First-principles data

InScSr (P4/nmm); DFT (r2SCAN); solar absorptance αs (opaque): 52 %; visible light transmittance of a 10 nm film: 31 %; spectral width of the hyperbolic regime: 0.00 eV; mean imaginary part of the interband dielectric function from 800 to 2500 nm: 23
ScPdLaS3 (P2_1/m); DFT (r2SCAN); solar absorptance αs (opaque): 70 %; visible light transmittance of a 10 nm film: 51 %; spectral width of the hyperbolic regime: 0.00 eV; mean imaginary part of the interband dielectric function from 800 to 2500 nm: 3.2
AgLa4GeN (Cmcm); DFT (r2SCAN); solar absorptance αs (opaque): 50 %; visible light transmittance of a 10 nm film: 33 %; spectral width of the hyperbolic regime: 0.00 eV; mean imaginary part of the interband dielectric function from 800 to 2500 nm: 29
Ca2PtB10 (Pbam); DFT (r2SCAN); solar absorptance αs (opaque): 61 %; visible light transmittance of a 10 nm film: 30 %; spectral width of the hyperbolic regime: 0.00 eV; mean imaginary part of the interband dielectric function from 800 to 2500 nm: 2.6
PbCdEu (P6_3mc); DFT (r2SCAN); solar absorptance αs (opaque): 45 %; visible light transmittance of a 10 nm film: 12 %; spectral width of the hyperbolic regime: 0.00 eV; mean imaginary part of the interband dielectric function from 800 to 2500 nm: 19
Rb2InSb2 (C2/m); r²SCAN+rVV10; solar absorptance αs (opaque): 67 %; visible light transmittance of a 10 nm film: 41 %; spectral width of the hyperbolic regime: 0.17 eV; mean imaginary part of the interband dielectric function from 800 to 2500 nm: 3.6
TiHfAmSrO6 (F-43m); r²SCAN+U; solar absorptance αs (opaque): 83 %; visible light transmittance of a 10 nm film: 94 %; mean imaginary part of the interband dielectric function from 800 to 2500 nm: 4.2
K2Tl2Te2S (C2/m); r²SCAN+rVV10; solar absorptance αs (opaque): 63 %; visible light transmittance of a 10 nm film: 65 %; spectral width of the hyperbolic regime: 0.75 eV; mean imaginary part of the interband dielectric function from 800 to 2500 nm: 13
RhZrP (Pnma); DFT (r2SCAN); solar absorptance αs (opaque): 47 %; visible light transmittance of a 10 nm film: 20 %; spectral width of the hyperbolic regime: 0.00 eV; mean imaginary part of the interband dielectric function from 800 to 2500 nm: 25